Formula	Space group	Case	Method	Electronic specific heat coefficient Cel/T [mJ/(mol K²)]
Ni₃W	P6₃/mmc, no. 194	(0001) surface plane, 4.2 Å thin film	PBEsol+DMFT	8.400